DFT results

At the r2SCAN+U level, Mn2GeRuO6 (R3) shows a mass density of 5.87 g cm⁻³ and a decomposition energy (negative if stable) of 30 meV per atom.
At the r2SCAN+rVV10 level, Sn₂Hg₅F₁₂ (P1̄, #2) shows a mass density of 7.73 g cm⁻³, a decomposition energy (negative if stable) of 3 meV per atom and a cohesive energy of the solid of 3.17 eV per atom.
According to r2SCAN+U, Mn₂TlF₆ (I4̄m2, #119) has a mass density of 5.30 g cm⁻³, a decomposition energy (negative if stable) of 35 meV per atom and a total density of states (TDOS) at EF of 0.11 per eV per atom.
According to r2SCAN, cubic ThO₂ has a mass density of 9.98 g cm⁻³, a decomposition energy (negative if stable) of -367 meV per atom and a cohesive energy of the solid of 8.07 eV per atom. Measurements on it find a density of 9.86 g/cm³ (thorianite, cubic) and a cohesive energy of 8.022 eV per atom (heats of formation).
At the r2SCAN+rVV10 level, LiTeO₂Br (P2₁/m, #11) shows a mass density of 4.80 g cm⁻³, a decomposition energy (negative if stable) of -7 meV per atom and a cohesive energy of the solid of 3.64 eV per atom.
At the r2SCAN level, YPtP (P63/mmc) shows a mass density of 9.19 g cm⁻³, a decomposition energy (negative if stable) of -86 meV per atom, a cohesive energy of the solid of 5.91 eV per atom and a total density of states (TDOS) at EF of 0.31 per eV per atom.
According to r2SCAN, CaRhH7 (Cm) has a mass density of 2.94 g cm⁻³, a decomposition energy (negative if stable) of 66 meV per atom and a cohesive energy of the solid of 2.96 eV per atom.
According to PBE, Os₂HoSi₂ (I4/mmm, #139) has a mass density of 11.93 g cm⁻³, a decomposition energy (negative if stable) of -88 meV per atom and a total density of states (TDOS) at EF of 0.55 per eV per atom.
At the r2SCAN level, RhTcNb₂As₂ (Pmn2₁, #31) shows a mass density of 9.57 g cm⁻³, a cohesive energy of the solid of 5.61 eV per atom and a total density of states (TDOS) at EF of 0.277 per eV per atom.
According to r2SCAN, Ga₃Zr₂Hf₂ (P6/mmm, #191) has a mass density of 9.48 g cm⁻³, a decomposition energy (negative if stable) of 61 meV per atom, a cohesive energy of the solid of 5.21 eV per atom and a total density of states (TDOS) at EF of 0.28 per eV per atom.
At the r2SCAN level, alpha-LiIO₃ shows a mass density of 4.52 g cm⁻³, a decomposition energy (negative if stable) of -65 meV per atom and a cohesive energy of the solid of 3.28 eV per atom. Experimentally, LiIO3 (P63) has a density of 4.47 g/cm³ (single crystal).
At the PBEsol level, CaIn7Sn (Fmm2) shows a mass density of 6.92 g cm⁻³ and a total density of states (TDOS) at EF of 0.50 per eV per atom.
According to r2SCAN, NbOCl₃·H₂O (P2₁/m, #11) has a mass density of 2.54 g cm⁻³, a decomposition energy (negative if stable) of -13 meV per atom and a cohesive energy of the solid of 4.21 eV per atom.
According to r2SCAN, Cu₄La₅As₄O₄Cl₂ (I4/mmm, #139) has a mass density of 6.49 g cm⁻³, a cohesive energy of the solid of 5.34 eV per atom and a total density of states (TDOS) at EF of 0.15 per eV per atom.
At the r2SCAN+U level, Mo₆Os₂Cs₂O₂₇ (P3̄, #147) shows a mass density of 3.50 g cm⁻³ and a decomposition energy (negative if stable) of 31 meV per atom.
According to PBE, MgTb₂ (I4/mmm, #139) has a mass density of 6.50 g cm⁻³, a decomposition energy (negative if stable) of 11 meV per atom and a total density of states (TDOS) at EF of 1.44 per eV per atom.